DFT results

| compound | symmetry | method | reaction energy for release of solid zinc [eV per Zn atom] | mass fraction released as Zn in the first step [%] |
|---|---|---|---|---|
| Rh3Zn5 | Cmmm | DFT-r2SCAN | 0.32 | 10.3 |